DFT results

r2SCAN+rVV10 run on HfTe₀.₅₁₉S₁.₄₈₁ (No. 164), disordered solid solution finished: average Hf–S nearest-neighbor distance = 2.55 angstrom, average Hf–Te nearest-neighbor distance = 2.88 angstrom
r2SCAN+U run on Mn₀.₂₅V₀.₇₅O₂ (No. 62), disordered solid solution finished: average V–O nearest-neighbor distance = 1.93 angstrom, average Mn–O nearest-neighbor distance = 1.91 angstrom
r2SCAN run on Cu₂Zn₀.₇₅Co₀.₂₅GeS₄ (No. 121), disordered solid solution finished: average Zn–S nearest-neighbor distance = 2.35 angstrom, average Co–S nearest-neighbor distance = 2.29 angstrom
r2SCAN run on Mg₀.₈₇₅Zn₀.₁₂₅GeP₂ (No. 122), disordered solid solution finished: average Zn–P nearest-neighbor distance = 2.41 angstrom, average Mg–P nearest-neighbor distance = 2.53 angstrom
r2SCAN run on MgSi₀.₅Ge₀.₅As₂ (No. 122), disordered solid solution finished: average Ge–As nearest-neighbor distance = 2.43 angstrom, average Si–As nearest-neighbor distance = 2.36 angstrom
r2SCAN run on Si₀.₀₆₇Sn₀.₉₃₃ (No. 227), disordered solid solution finished: average NN distance d(Sn–Sn) = 2.84 angstrom, average Sn–Si nearest-neighbor distance = 2.65 angstrom, average NN distance d(Si–Si) = 2.42 angstrom
r2SCAN run on ZnTaSbO₆ (No. 136), disordered solid solution finished: average Ta–O nearest-neighbor distance = 1.99 angstrom, average Sb–O nearest-neighbor distance = 1.99 angstrom
r2SCAN run on In0.5Al0.5N (P63mc), random alloy finished: average In–N nearest-neighbor distance = 2.14 angstrom, average Al–N nearest-neighbor distance = 1.92 angstrom